Computed values

[DFT-r2SCAN] cubic Mg₄Ir₇As₆ in Im3̄m, no. 229: mean on-site interatomic force constant (IFC) for Mg = 66 N/m, mean on-site interatomic force constant (IFC) for Ir = 175 N/m, mean on-site interatomic force constant (IFC) for As = 196 N/m
[DFT-r2SCAN] rhombohedral Mn(H₂PO₂)₂ in R3̄, no. 148: mean on-site interatomic force constant (IFC) for Mn = 139 N/m, mean on-site interatomic force constant (IFC) for H = 148 N/m, mean on-site interatomic force constant (IFC) for P = 907 N/m, mean on-site interatomic force constant (IFC) for O = 336 N/m
[DFT-r2SCAN] triclinic Sm₃(BO₃)S₃ in P1̄, no. 2: mean on-site interatomic force constant (IFC) for Sm = 159 N/m, mean on-site interatomic force constant (IFC) for B = 614 N/m, mean on-site interatomic force constant (IFC) for O = 306 N/m, mean on-site interatomic force constant (IFC) for S = 111 N/m
[DFT-r2SCAN] tetragonal Ta₅Ni₄P₄ in I4/m, no. 87: mean on-site interatomic force constant (IFC) for Ta = 237 N/m, mean on-site interatomic force constant (IFC) for Ni = 162 N/m, mean on-site interatomic force constant (IFC) for P = 256 N/m
[DFT-r2SCAN] monoclinic TbCuS₂ in P2₁/c, no. 14: mean on-site interatomic force constant (IFC) for Tb = 122 N/m, mean on-site interatomic force constant (IFC) for Cu = 66 N/m, mean on-site interatomic force constant (IFC) for S = 123 N/m
[DFT-r2SCAN] L12 TiAl3 in Pm-3m: mean on-site interatomic force constant (IFC) for Ti = 149 N/m, mean on-site interatomic force constant (IFC) for Al = 124 N/m
[DFT-r2SCAN] tetragonal Hf₅BN₄ in I4/m, no. 87: mean on-site interatomic force constant (IFC) for Hf = 240 N/m, mean on-site interatomic force constant (IFC) for B = 281 N/m, mean on-site interatomic force constant (IFC) for N = 189 N/m
[r2SCAN+rVV10] monoclinic bismuth bromide in C2/m, no. 12: mean on-site interatomic force constant (IFC) for Bi = 113 N/m, mean on-site interatomic force constant (IFC) for Br = 52 N/m
[DFT-r2SCAN] hcp yttrium: mean on-site interatomic force constant (IFC) for Y = 67 N/m
[r2SCAN+rVV10] hexagonal tungsten diselenide in P6₃mc, no. 186: mean on-site interatomic force constant (IFC) for W = 374 N/m, mean on-site interatomic force constant (IFC) for Se = 205 N/m
[DFT-r2SCAN] tetragonal SrRh₄Si₃ in P4/mmm, no. 123: mean on-site interatomic force constant (IFC) for Sr = 98 N/m, mean on-site interatomic force constant (IFC) for Rh = 221 N/m, mean on-site interatomic force constant (IFC) for Si = 183 N/m
[r2SCAN+rVV10] orthorhombic C₄H₈ClLiO₂ in P2₁2₁2₁, no. 19: mean on-site interatomic force constant (IFC) for Li = 65 N/m, mean on-site interatomic force constant (IFC) for H = 229 N/m, mean on-site interatomic force constant (IFC) for C = 820 N/m, mean on-site interatomic force constant (IFC) for O = 446 N/m, mean on-site interatomic force constant (IFC) for Cl = 45 N/m
[DFT-r2SCAN] BiAl2SbO8 in Cmmm: mean on-site interatomic force constant (IFC) for Bi = 528 N/m, mean on-site interatomic force constant (IFC) for Al = 249 N/m, mean on-site interatomic force constant (IFC) for Sb = 601 N/m, mean on-site interatomic force constant (IFC) for O = 252 N/m
[DFT-r2SCAN] rhombohedral AuOF in R3̄, no. 148: mean on-site interatomic force constant (IFC) for Au = 510 N/m, mean on-site interatomic force constant (IFC) for O = 291 N/m, mean on-site interatomic force constant (IFC) for F = 137 N/m
[r2SCAN+rVV10] Ba2MnSe3 in Pnma: mean on-site interatomic force constant (IFC) for Ba = 69 N/m, mean on-site interatomic force constant (IFC) for Mn = 99 N/m, mean on-site interatomic force constant (IFC) for Se = 81 N/m
[r2SCAN+rVV10] monoclinic Al₄(P₂S₆)₃ in C2, no. 5: mean on-site interatomic force constant (IFC) for Al = 123 N/m, mean on-site interatomic force constant (IFC) for P = 392 N/m, mean on-site interatomic force constant (IFC) for S = 164 N/m